We ran r2SCAN+U and HSE06 on tetragonal AlVMoO6 (P4_2nm) and found that its 11 component of the elastic stiffness tensor in Voigt notation is 356 GPa, its 12 component of the elastic stiffness tensor in Voigt notation is 215 GPa, its 13 component of the elastic stiffness tensor in Voigt notation is 176 GPa, its 33 component of the elastic stiffness tensor in Voigt notation is 417 GPa, its 44 component of the elastic stiffness tensor in Voigt notation is 148 GPa and its 66 component of the elastic stiffness tensor in Voigt notation is 233 GPa.